DFT results

- Ag2NiF4 in Pbam, no. 55, at 300 K: r²SCAN+U ω at 50% κ_ph accumulation 51 cm-1, ω at 90% κ_ph accumulation 279 cm-1
- Sr3Bi2Se6 in R-3m, no. 166, at 300 K: r²SCAN+rVV10 ω at 50% κ_ph accumulation 44 cm-1, ω at 90% κ_ph accumulation 127 cm-1
- D022 VPd3 in I4/mmm, no. 139, at 600 K: r2SCAN ω at 50% κ_ph accumulation 85 cm-1, ω at 90% κ_ph accumulation 164 cm-1
- Sn5Se7 in C2/m, no. 12, at 300 K: r²SCAN+rVV10 ω at 50% κ_ph accumulation 36 cm-1, ω at 90% κ_ph accumulation 97 cm-1
- Ba11In6O3 in I4/mcm, no. 140, at 300 K: r2SCAN ω at 50% κ_ph accumulation 23 cm-1, ω at 90% κ_ph accumulation 151 cm-1
- AgMnF6 in P-1, at 300 K: r²SCAN+U ω at 50% κ_ph accumulation 50 cm-1, ω at 90% κ_ph accumulation 281 cm-1
- LaAgSe2 in P2_1/c, no. 14, at 300 K: r²SCAN+rVV10 ω at 50% κ_ph accumulation 27 cm-1, ω at 90% κ_ph accumulation 101 cm-1
- gamma-TeO2 in P212121, at 300 K: r2SCAN ω at 50% κ_ph accumulation 38 cm-1, ω at 90% κ_ph accumulation 185 cm-1
- VO2 in C2/c, at 600 K: r²SCAN+U ω at 50% κ_ph accumulation 99 cm-1, ω at 90% κ_ph accumulation 271 cm-1
- pyroxene SrMnGe2O6, at 600 K: r²SCAN+U ω at 50% κ_ph accumulation 56 cm-1, ω at 90% κ_ph accumulation 218 cm-1
- lanthanum yttrium oxide in P2_1/m, no. 11, at 300 K: r2SCAN ω at 50% κ_ph accumulation 47 cm-1, ω at 90% κ_ph accumulation 173 cm-1
- Ce3CdAlS7 in P6_3, no. 173, at 300 K: r2SCAN ω at 50% κ_ph accumulation 33 cm-1, ω at 90% κ_ph accumulation 81 cm-1